Computed values

- LiSr₂Rh [Fm-3m]: GGA-PBEsol total spin moment 0.00 μB/formula unit
- ZrTi₂O₆ [P1]: HSE06 total spin moment 0.00 μB/formula unit
- YPdCu₄ [F-43m]: r²SCAN total spin moment 0.00 μB/formula unit
- FeNiGe2 [Pmc21]: rSCAN (remark: another spin order may be lower) total spin moment 1.64 μB/formula unit
- marcasite-type RuSb2 [Pnnm]: optB86b-vdW total spin moment 0.00 μB/formula unit
- NaSrHfSbO₆ [F-43m]: r²SCAN total spin moment 0.00 μB/formula unit
- V3PdSb3 [C2/m]: r2SCAN+rVV10 total spin moment 2.06 μB/formula unit
- MnNi6Ga [P-6m2]: rev-vdW-DF2 (remark: another spin order may be lower) total spin moment 4.93 μB/formula unit